Computed values

W2InScN6 (space group Pm, #6), -1% (100) biaxial strain / SevenNet-0 (machine-learned potential) / frequency of the lowest Γ-point optical mode (negative values denote imaginary frequencies): 44.20 cm⁻¹
CuTaS3 (space group Pnma) / r2SCAN with spin–orbit coupling (remark: The undoped crystal's own electrons and holes change the coefficient by 10 μV/K or more up to 10¹⁹ per cm³ at 600 K and up to 10²⁰ at 900 K, and the second set's often at heavier doping and lower temperature too. Those values, of which some even have their sign reversed, hang on the gap, and on giving electrons and holes the same relaxation time. r2SCAN usually makes a gap too narrow) / undoped Seebeck coefficient at 300 K in the density-of-states scattering model: -170 μV/K / undoped Seebeck coefficient at 600 K in the density-of-states scattering model: -132 μV/K / undoped Seebeck coefficient at 900 K in the density-of-states scattering model: -144 μV/K
GaPtSi (space group F-43m, #216) / vdW-DF-cx / N(E) within ~0.2 eV of E_F: 0.335 states/eV per atom / average electron speed at the Fermi level: 9.293 10⁵ m/s
Zr0.7Ti0.3O1.45N0.36 gate dielectric on 4H-SiC / r2SCAN with hybrid band edges (remark: a learned potential made the glass) / valence band offset (barrier for holes): 1.196 eV